DFT results

film of rhombohedral KLaS2(0001) on hexagonal MoTe2(0001), fit 2 / r²SCAN+rVV10 / ideal work of separation 0.207 J/m^2 / smallest cross-interface atomic separation 3.45 Å / potential step due to the interface dipole -1.84 eV
film of tetragonal FePt(001) on trigonal HfSe2(0001) / r²SCAN+rVV10 (remark: this method failed a lab check: work of separation) / ideal work of separation 1.19 J/m^2
R-3m RbLaS2(0001) on F-43m InP(111)A, fit 3 / r²SCAN+rVV10 / ideal work of separation 0.316 J/m^2 / smallest cross-interface atomic separation 3.44 Å / potential step due to the interface dipole -1.53 eV
film of cubic SrF2(110) on orthorhombic Ca2SnO4(010) / r²SCAN+rVV10 / ideal work of separation 1.31 J/m^2 / smallest cross-interface atomic separation 2.34 Å / potential step due to the interface dipole -0.0117 eV
film of tetragonal Rb2HgO2(101) on monoclinic BiVO4(110) / r²SCAN+rVV10 / ideal work of separation 0.530 J/m^2 / smallest cross-interface atomic separation 2.28 Å / potential step due to the interface dipole -2.06 eV
Fm-3m Pt(111) on I41/amd CaCrO4(100) / r²SCAN+rVV10 (remark: this method failed a lab check: work of separation) / ideal work of separation 0.793 J/m^2
film of monoclinic ScTaO4(110) on β-K2SO4(010) / r²SCAN+rVV10 / ideal work of separation 0.761 J/m^2 / smallest cross-interface atomic separation 2.19 Å / potential step due to the interface dipole 0.724 eV
film of rhombohedral PrAlO3(10-11) on zircon-type TaBO4(110) / r²SCAN+rVV10 / ideal work of separation 1.71 J/m^2 / smallest cross-interface atomic separation 1.87 Å / potential step due to the interface dipole -2.57 eV
film of tetragonal Co2B(101) on hexagonal WC(10-10) / r²SCAN+rVV10 / ideal work of separation 4.77 J/m^2 / smallest cross-interface atomic separation 1.63 Å / work function of Co2B minus that of WC -0.937 eV
film of tetragonal Sr3Ti2O7(001) on tetragonal Cu2CdSnS4(001) / r²SCAN+rVV10 / ideal work of separation 0.792 J/m^2 / smallest cross-interface atomic separation 1.92 Å / potential step due to the interface dipole -1.97 eV
film of bcc Nb(110) on L12 NbIr3(110), fit 3 / r²SCAN+rVV10 / ideal work of separation 6.17 J/m^2 / smallest cross-interface atomic separation 2.57 Å / work function of Nb minus that of NbIr3 -0.0154 eV
film of tetragonal CuAl2(101) on cubic GaAs(110) / r²SCAN+rVV10 (remark: this method failed a lab check: work of separation) / ideal work of separation 1.22 J/m^2